{"formula": "Rb3Tl3SnO8", "sg": "R-3m", "xc": "r2SCAN", "electron effective mass in the ab plane [m0]": 0.30, "electron m* (∥ c) [m0]": 0.45}
{"formula": "RbYMgBr6", "sg": "P-31c", "xc": "r2SCAN+rVV10", "electron effective mass in the ab plane [m0]": 2.3, "electron m* (∥ c) [m0]": 13}
{"formula": "SrNpO₂(SeO₃)₂", "sg": "P1̄", "xc": "r2SCAN", "electron effective mass along the b axis [m0]": 7.7}
{"formula": "MgCdSe₂", "sg": "Cm", "xc": "r2SCAN+rVV10", "m_n* at 14° to the bc-plane normal [m0]": 0.16, "electron effective mass along the b axis [m0]": 0.18, "electron m* at 14° relative to the c axis [m0]": 0.19}
{"formula": "Ce₃AgS₆", "sg": "Cmc2₁", "xc": "r2SCAN", "effective electron mass in the a direction [m0]": 13}
{"formula": "C₁₄H₁₆F₂N₂O₃", "sg": "P1̄", "xc": "r2SCAN+rVV10", "m_e* at 5° from b [m0]": 5.7, "m_e* (8° from [101̄]) [m0]": 13}
{"formula": "YAgHfS4", "sg": "Imma", "xc": "r2SCAN", "effective electron mass in the a direction [m0]": 0.34, "electron effective mass along the b axis [m0]": 0.36, "electron m* (∥ c) [m0]": 0.82}
{"formula": "Ba6Ti2Nb10Si8O51", "sg": "P1", "xc": "r2SCAN", "effective mass of electrons in the [011̄] direction [m0]": 1.8, "m_e* (9° from [11̄1̄]) [m0]": 46}
{"formula": "Tl₃Mn₂PdCl₉", "sg": "P3̄m1", "xc": "r2SCAN+U+rVV10", "electron effective mass in the ab plane [m0]": 0.54}
{"formula": "RbTl2VCl5", "sg": "Immm", "xc": "r2SCAN+U+rVV10", "effective electron mass in the a direction [m0]": 1.4, "electron effective mass along the b axis [m0]": 2.3, "electron m* (∥ c) [m0]": 2.3}
{"formula": "La₆MgGe₂S₁₄", "sg": "P3", "xc": "r2SCAN", "electron effective mass in the ab plane [m0]": 1.6, "electron m* (∥ c) [m0]": 0.70}
{"formula": "PrGdZn₂As₂O₂", "sg": "P4mm", "xc": "r2SCAN", "electron effective mass in the ab plane [m0]": 0.20, "electron m* (∥ c) [m0]": 1.1}
{"formula": "C11H12N4O", "sg": "P-1", "xc": "r2SCAN+rVV10", "m_e* at 4° from a [m0]": 8.9, "conduction-band effective mass at 21° from the normal to the (001) plane [m0]": 34}
{"formula": "AgAl(SeO₃)₂", "sg": "Pna2₁", "xc": "r2SCAN", "electron m* (∥ c) [m0]": 0.87, "electron effective mass along the b axis [m0]": 1.4, "effective electron mass in the a direction [m0]": 1.5}
{"formula": "ZrO₂", "sg": "P4/nbm", "xc": "r2SCAN", "electron effective mass in the ab plane [m0]": 1.6, "electron m* (∥ c) [m0]": 1.1}
{"formula": "K₂HfTe₃O₁₂", "sg": "R3̄m", "xc": "r2SCAN", "electron effective mass in the ab plane [m0]": 0.45, "electron m* (∥ c) [m0]": 0.39}